Crystal  Space group  Functional  Second-order elastic constant C16 [GPa]
Y8Si5As  I-4  r2SCAN  -1.2